At the HSE06 level, the aluminum-chlorine pair (Al_Ga–Cl_O) in beta-Ga₂O₃ (C2/m, No. 12) (remark: shallow levels aren't counted) shows an only stable charge of 1 e.

According to HSE06, the indium-indium pair (In_Ga–In_Ga) in wurtzite GaN (remark: shallow levels aren't counted) has an only stable charge of 0 e.